When Ca2 Cl2 Ni1 O10 Te4 [P-1, No. 2] is calculated with r2SCAN+U, the rms displacement at 298 K (O, a) is 0.101 Å, the rms displacement at 298 K (O, b) is 0.111 Å and the rms displacement at 298 K (O, c) is 0.109 Å.
When K2PdP2 [Cmcm] is calculated with r2SCAN+rVV10, the rms displacement at 298 K (P, a) is 0.130 Å, the rms displacement at 298 K (P, b) is 0.135 Å and the rms displacement at 298 K (P, c) is 0.124 Å.